DFT results

compound  space group  theory  formation energy relative to the convex hull [meV atom⁻¹]  atomization energy per atom [eV per atom]  N(EF) [per eV per atom]  band value of the electronic specific heat coefficient [mJ/(mol K²)]  theoretical density [g/cm^3]  formation energy with SOC [eV per atom]
Hf3SnB  Cmcm  r2SCAN meta-GGA  0.0  6.28  0.45  5.25  11.63  -0.572